DFT results

According to HSE06, AlB3P2As2 (space group P3m1) has a volume of the unit cell (Z = 1) of 116.3 Å³.
According to PBEsol, LaScSe2 (space group R-3m, #166) has a volume of the unit cell (hexagonal axes) of 278.2 Å³, a number of formula units Z of 3 and a volume per atom of 23.18 Å³.
According to LDA, In3AlP4 (space group P3m1, #156) has a unit cell volume of 186.9 Å³ and a number of atoms in the cell of 8.
According to PET-OMat-S (machine-learned potential), Pt5Ni4Au (space group P4/mmm, #123) has a volume of the conventional unit cell (10 atoms) of 140.0 Å³.
At the r²SCAN level, NiPtGa (space group C2/m, #12) shows a cell volume V (12 atoms) of 159.0 Å³.
At the LDA level, Na4VO4 (space group I-4) shows a unit cell volume of 302.9 Å³ and a number of formula units Z of 2.
According to SevenNet-0 (machine-learned potential), Nb2CuCS2 (space group P3m1, #156) has a conventional cell volume (6 atoms) of 89.23 Å³.
According to PBEsol, Ru4GeSi3 (space group R3, #146) has a unit cell volume (hexagonal axes) of 317.4 Å³ and a number of formula units Z of 3.
At the r²SCAN level, Hg2Be2SeTe3 (space group P3m1, #156) shows a volume of the conventional unit cell (8 atoms) of 219.3 Å³.
According to Stillinger-Weber (force field), CdZnTe2 (space group P-4m2, #115) has a unit cell volume of 248.5 Å³, a number of atoms in the cell of 8 and a volume per atom of 31.06 Å³.
At the rSCAN level, RuGe (space group Pm-3m) shows a unit-cell volume of 27.17 Å³ and a number of atoms in the cell of 2.
At the PBEsol level, RbNa2YCl6 (space group R3) shows a unit-cell volume (hexagonal axes) of 857.8 Å³, a number of formula units Z of 3 and a volume per atom of 28.59 Å³.
According to r²SCAN, SnSi3 (space group P2_1/m, #11) has a unit cell volume of 185.9 Å³ and a number of formula units Z of 2.
According to r²SCAN+rVV10, In2Bi (space group Immm, #71) has a unit cell volume (Z = 2) of 172.4 Å³.
At the PBEsol level, InSc2N3 (space group P3m1, #156) shows a unit cell volume of 87.80 Å³, a number of atoms in the cell of 6 and a volume per atom of 14.63 Å³.
According to HSE06, Zr2ZnN (space group R-3m) has a volume of the conventional unit cell (hexagonal axes, 12 atoms) of 193.6 Å³.
According to HSE06, Ti3Mo3Sb2 (space group R32, #155) has a volume of the unit cell (hexagonal axes) of 394.0 Å³ and a number of formula units Z of 3.
According to PET-OMat-S (machine-learned potential), hcp Li (space group P63/mmc) has a cell volume V (2 atoms) of 40.22 Å³.
At the r²SCAN+U level, Ru2O5 (space group C2/c, #15) shows a conventional cell volume (Z = 4) of 298.2 Å³.
According to vdW-DF-cx, W3Te4 (space group P63/m) has a unit cell volume of 329.1 Å³ and a number of formula units Z of 2.
According to r²SCAN, Cd2STe (space group I-42d, #122) has a unit cell volume of 478.7 Å³ and a number of formula units Z of 4.
According to PBEsol, Sc4InBAs6 (space group P3m1) has a unit-cell volume (12 atoms) of 283.0 Å³ and a volume per atom of 23.58 Å³.
At the PBEsol level, Ir6Ge2Si (space group P-62m, #189) shows a volume of the unit cell (Z = 1) of 124.5 Å³.
At the PBE level, ScTi6Mo (space group P-6m2) shows a unit-cell volume (8 atoms) of 141.6 Å³.
At the PBEsol level, Fe2AlCd11 (space group Cm, #8) shows a unit-cell volume (28 atoms) of 537.9 Å³.
According to r²SCAN, Ba6SrBr14 (space group R-3, #148) has a unit-cell volume (hexagonal axes, Z = 3) of 2379 Å³.
According to r²SCAN, RuTa2S4 (space group Pnnm, #58) has a unit cell volume of 229.9 Å³, a number of formula units Z of 2 and a volume per atom of 16.42 Å³.
According to MACE-MPA-0+D3(BJ) (machine-learned potential), PH4Br (space group P4/nmm) has a conventional cell volume (12 atoms) of 159.9 Å³.
At the PET-OMat-S (machine-learned potential) level, zinc-blende ZnS shows a cell volume of 161.6 Å³ and a number of atoms in the cell of 8.
At the PBEsol level, Nb3CO2 (space group Amm2, #38) shows a cell volume of 139.1 Å³ and a number of formula units Z of 2.
At the r²SCAN level, Nb2BN (space group Cmcm) shows a unit cell volume of 176.6 Å³ and a number of formula units Z of 4.
According to EAM (force field), Fe7Pt9 (space group I4/mmm, #139) (remark: not the ground state; doubtful: it relaxed to a cell whose proportions differ from the given one's by over 8%) has a cell volume V (32 atoms) of 419.0 Å³.